Computed values

In2GaAl5N8 (#8) by DFT-LDA -> volume of the conventional unit cell 366.9 Å³, number of formula units Z 2, volume per atom 11.47 Å³
Ag2Zn2AlGaTe6 (#1) by PET-OMat-S (machine-learned potential) -> volume of the unit cell 371.9 Å³, number of formula units Z 1, volume per atom 30.99 Å³
Te2S (#4) by r2SCAN+rVV10 -> cell volume V (Z = 24) 2307 Å³
Ca4P2O (I4/mmm) by GGA-PBEsol -> cell volume (14 atoms) 295.2 Å³, volume per atom 21.09 Å³
Pb3ZnS4 (#166) by PET-MAD-S 1.6 (machine-learned potential) -> unit cell volume (hexagonal axes, Z = 3) 570.6 Å³, volume per atom 23.77 Å³
UCo4Sn (#216) by OFR2 -> unit-cell volume (Z = 4) 322.0 Å³
Pb3Sn2SeTe4 (#166) by optB88-vdW -> unit cell volume (hexagonal axes, Z = 3) 993.8 Å³, volume per atom 33.13 Å³
Al6N4PAs (#156) by SevenNet-0 (machine-learned potential) (remark: doubtful: it relaxed to a cell whose proportions differ from the given one's by over 8%) -> unit cell volume 159.0 Å³, number of formula units Z 1
ScAg6Zn5 (#65) by r²SCAN -> volume of the unit cell 388.8 Å³, number of formula units Z 2
ordered Zn0.75Cd0.25S0.25Se0.75 (#160) by SevenNet-l3i5 (machine-learned potential) -> unit cell volume (hexagonal axes) 524.0 Å³, number of atoms in the cell 24
Ba2PdAu (#225) by r²SCAN -> unit cell volume (Z = 4) 484.0 Å³
NbSbSe4 (P2/m) by r2SCAN+rVV10 -> cell volume 152.0 Å³, number of atoms in the cell 6, volume per atom 25.34 Å³
NiO (R-3m) by RPBE -> volume of the unit cell (hexagonal axes) 57.29 Å³, number of atoms in the cell 6
Ba15O14 (#164) by optB86b-vdW -> conventional cell volume (Z = 1) 641.2 Å³
GaAl4P4As (Imm2) by GGA-PBEsol -> unit-cell volume 417.4 Å³, number of atoms in the cell 20, volume per atom 20.87 Å³
Mn5Ni2Zn2Al (#12) by r²SCAN -> unit cell volume 269.6 Å³, number of formula units Z 2, volume per atom 13.48 Å³
Rb4AgPu3S8 (#166) by r2SCAN+rVV10 -> cell volume (hexagonal axes) 1308 Å³, number of atoms in the cell 48, volume per atom 27.26 Å³
Pb2Cu2Cr2TeS5 (#6) by r²SCAN -> unit cell volume 248.0 Å³, number of formula units Z 1
TaRuCoZn (#216) by DFT-LDA -> unit-cell volume (16 atoms) 210.4 Å³
Ta4MoS10 (Cm) by r2SCAN+rVV10 -> unit-cell volume 577.5 Å³, number of atoms in the cell 30
Ti2GeO (#160) by DFT-LDA -> unit cell volume (hexagonal axes) 146.4 Å³, number of atoms in the cell 12
MgGe2I6 (#12) by SCAN+rVV10 -> conventional cell volume (18 atoms) 638.8 Å³
SrLaN (#129) by r2SCANh -> unit cell volume (Z = 2) 184.7 Å³
chalcopyrite MgSiAs2 (I-42d) by HSE -> unit cell volume (Z = 4) 374.7 Å³, volume per atom 23.42 Å³
TlCo(SO4)2 (C2/m) by r2SCAN+U -> unit cell volume (24 atoms) 340.6 Å³
InAl4NAs4 (R3m) by vdW-DF3-opt1 -> unit cell volume (hexagonal axes, 30 atoms) 640.5 Å³, volume per atom 21.35 Å³
Sn2GeC3Si4 (Cm) by DFT-LDA -> volume of the conventional unit cell (Z = 2) 317.7 Å³
B2 YPd by r²SCAN -> cell volume 42.88 Å³, number of formula units Z 1
Y2LuAlS6 (#146) by DFT-LDA -> cell volume V (hexagonal axes, 30 atoms) 645.1 Å³
Co2CuAl3 (P4/mmm) by GGA-PBEsol -> unit-cell volume (Z = 1) 70.63 Å³, volume per atom 11.77 Å³
Y2InCu (#123) by GGA-PBEsol -> unit-cell volume (4 atoms) 93.07 Å³, volume per atom 23.27 Å³
RbCdSbCl6 (#149) by HSE -> volume of the conventional unit cell 302.5 Å³, number of atoms in the cell 9, volume per atom 33.61 Å³